First-principles data

RuO2 [Pa-3] by r2SCAN, harmonic, at constant volume → harmonic heat capacity at 298 K by r2SCAN 52.5 J/(mol K) [expt.: RuO2 (P42/mnm): heat capacity 56.5 J/(mol K) (298 K)]
Nb2TcOs [#225] by r2SCAN, harmonic, at constant volume → harmonic heat capacity at 298 K by r2SCAN 94.4 J/(mol K)
thiospinel copper thiochromite (CuCr2S4) by r2SCAN, harmonic, at constant volume → harmonic heat capacity at 298 K by r2SCAN 155.4 J/(mol K)
Sc2AsTe [#194] by r2SCAN+rVV10, harmonic, at constant volume → harmonic heat capacity at 298 K by r2SCAN 93.6 J/(mol K)
CsLi2BS3 [#62] by r2SCAN+rVV10, harmonic, at constant volume → harmonic heat capacity at 298 K by r2SCAN 142.1 J/(mol K)
scandium(II) oxide (ScO) [#59] by r2SCAN, harmonic, at constant volume → harmonic heat capacity at 298 K by r2SCAN 40.4 J/(mol K)
InAlAs2 [#115] by r2SCAN, harmonic, at constant volume → harmonic heat capacity at 298 K by r2SCAN 91.6 J/(mol K)
Th2Ga4Al3 [#64], element: Al by r2SCAN, harmonic, at constant volume → harmonic heat capacity at 298 K by r2SCAN 211.5 J/(mol K)
ScH2Br [P21/c] by r2SCAN+rVV10, harmonic, at constant volume → harmonic heat capacity at 298 K by r2SCAN 54.4 J/(mol K)
Ni7PdSn8 [#2] by r2SCAN, harmonic, at constant volume → harmonic heat capacity at 298 K by r2SCAN 379 J/(mol K)
Mg2HgZn2Se5 [#119], element: Hg by r2SCAN, harmonic, at constant volume → harmonic heat capacity at 298 K by r2SCAN 235 J/(mol K)
stannite Cu2CdSiTe4 [I-42m] by r2SCAN+rVV10, harmonic, at constant volume → harmonic heat capacity at 298 K by r2SCAN 189.6 J/(mol K)